Simulation summary

Formula, Space group, Method, Result
Ca2Mg5Zn2Al, P4/mbm, r²SCAN, Ca 3d partial density of states at the Fermi level per eV per Ca atom 0.66; Zn 3d partial density of states at the Fermi level per eV per Zn atom 0.005; Al 3p partial density of states at the Fermi level per eV per Al atom 0.60
BaPt2Si2, C2/m, r²SCAN, Ba 5d partial density of states at the Fermi level per eV per Ba atom 0.23; Pt 5d partial density of states at the Fermi level per eV per Pt atom 0.20; Si 3p partial density of states at the Fermi level per eV per Si atom 0.27
BiC2Sc4Sn, P-6m2, r²SCAN, Sc 3d partial density of states at the Fermi level per eV per Sc atom 0.68; Sn 5s partial density of states at the Fermi level per eV per Sn atom 0.026; Sn 5p partial density of states at the Fermi level per eV per Sn atom 0.31; C 2p partial density of states at the Fermi level per eV per C atom 0.018; Bi 6s partial density of states at the Fermi level per eV per Bi atom 0.014; Bi 6p partial density of states at the Fermi level per eV per Bi atom 0.27
AuBiSb, C2, r2SCAN+rVV10, Au 5d partial density of states at the Fermi level per eV per Au atom 0.10; Bi 6s partial density of states at the Fermi level per eV per Bi atom 0.046; Bi 6p partial density of states at the Fermi level per eV per Bi atom 0.29; Sb 5s partial density of states at the Fermi level per eV per Sb atom 0.054; Sb 5p partial density of states at the Fermi level per eV per Sb atom 0.36
IrSn2, Cmce, r²SCAN, Ir 5d partial density of states at the Fermi level per eV per Ir atom 0.35; Sn 5s partial density of states at the Fermi level per eV per Sn atom 0.060; Sn 5p partial density of states at the Fermi level per eV per Sn atom 0.16
AlRuSc4, C2/c, r²SCAN, Sc 3d partial density of states at the Fermi level per eV per Sc atom 1.00; Ru 4d partial density of states at the Fermi level per eV per Ru atom 0.29; Al 3p partial density of states at the Fermi level per eV per Al atom 0.50
I12LiMn5, C2/m, r2SCAN+U+rVV10, Mn 3d partial density of states at the Fermi level per eV per Mn atom 0.18; I 5p partial density of states at the Fermi level per eV per I atom 0.57
PRh2Sr2, C2/c, r²SCAN, Sr 4d partial density of states at the Fermi level per eV per Sr atom 0.066; Rh 4d partial density of states at the Fermi level per eV per Rh atom 0.070; P 3p partial density of states at the Fermi level per eV per P atom 0.10
Fe2Pd3Rh, Cmmm, r²SCAN, Fe 3d partial density of states at the Fermi level per eV per Fe atom 0.53; Rh 4d partial density of states at the Fermi level per eV per Rh atom 0.58; Pd 4d partial density of states at the Fermi level per eV per Pd atom 0.24
CrFe4, Fmmm, r²SCAN, Cr 3d partial density of states at the Fermi level per eV per Cr atom 0.94; Fe 3d partial density of states at the Fermi level per eV per Fe atom 0.50
ZnGa4, Fmmm, r²SCAN, Zn 3d partial density of states at the Fermi level per eV per Zn atom 0.009; Ga 4s partial density of states at the Fermi level per eV per Ga atom 0.11; Ga 4p partial density of states at the Fermi level per eV per Ga atom 0.27
BiMg2Sn, P1, r2SCAN+rVV10, Sn 5s partial density of states at the Fermi level per eV per Sn atom 0.013; Sn 5p partial density of states at the Fermi level per eV per Sn atom 0.064; Bi 6s partial density of states at the Fermi level per eV per Bi atom 0.005; Bi 6p partial density of states at the Fermi level per eV per Bi atom 0.077
Nb2SeS3, P3m1, r2SCAN+rVV10, Nb 4d partial density of states at the Fermi level per eV per Nb atom 0.99; Se 4p partial density of states at the Fermi level per eV per Se atom 0.065; S 3p partial density of states at the Fermi level per eV per S atom 0.15
La2CoSn2, C2/m, r²SCAN, La 5d partial density of states at the Fermi level per eV per La atom 0.33; La 4f partial density of states at the Fermi level per eV per La atom 0.044; Co 3d partial density of states at the Fermi level per eV per Co atom 0.40; Sn 5s partial density of states at the Fermi level per eV per Sn atom 0.008; Sn 5p partial density of states at the Fermi level per eV per Sn atom 0.18
Ba2Ga4GeZn3, P-4m2, r²SCAN, Ba 5d partial density of states at the Fermi level per eV per Ba atom 0.40; Zn 3d partial density of states at the Fermi level per eV per Zn atom 0.011; Ga 4s partial density of states at the Fermi level per eV per Ga atom 0.038; Ga 4p partial density of states at the Fermi level per eV per Ga atom 0.43; Ge 4s partial density of states at the Fermi level per eV per Ge atom 0.056; Ge 4p partial density of states at the Fermi level per eV per Ge atom 0.21
PtSr, P63/mmc, r²SCAN, Sr 4d partial density of states at the Fermi level per eV per Sr atom 0.27; Pt 5d partial density of states at the Fermi level per eV per Pt atom 0.11
Cs2Pu3Se6, C2/m, r2SCAN+rVV10, Pu 6d partial density of states at the Fermi level per eV per Pu atom 0.046; Pu 5f partial density of states at the Fermi level per eV per Pu atom 2.34; Se 4p partial density of states at the Fermi level per eV per Se atom 0.068
Zr2FeCo6, C2/m, r²SCAN, Zr 4d partial density of states at the Fermi level per eV per Zr atom 0.61; Fe 3d partial density of states at the Fermi level per eV per Fe atom 0.41; Co 3d partial density of states at the Fermi level per eV per Co atom 0.80
Mg2Sb4Sr3, C2/m, r2SCAN+rVV10, Sr 4d partial density of states at the Fermi level per eV per Sr atom 0.089; Sb 5s partial density of states at the Fermi level per eV per Sb atom 0.011; Sb 5p partial density of states at the Fermi level per eV per Sb atom 0.15
NSi3Zr5, P63/mcm, r²SCAN, Zr 4d partial density of states at the Fermi level per eV per Zr atom 0.54; Si 3p partial density of states at the Fermi level per eV per Si atom 0.087; N 2p partial density of states at the Fermi level per eV per N atom 0.066
Pd2CuAg, P4/mmm, r²SCAN, Pd 4d partial density of states at the Fermi level per eV per Pd atom 0.49; Cu 3d partial density of states at the Fermi level per eV per Cu atom 0.24; Ag 4d partial density of states at the Fermi level per eV per Ag atom 0.065
W3NiB3, Cmcm, r²SCAN, W 5d partial density of states at the Fermi level per eV per W atom 0.44; Ni 3d partial density of states at the Fermi level per eV per Ni atom 0.36; B 2p partial density of states at the Fermi level per eV per B atom 0.070
La6GeAs2Se3, C2/m, r2SCAN+rVV10, Se 4p partial density of states at the Fermi level per eV per Se atom 0.051
Cu2MgZr, Fm-3m, r²SCAN, Zr 4d partial density of states at the Fermi level per eV per Zr atom 0.87; Cu 3d partial density of states at the Fermi level per eV per Cu atom 0.096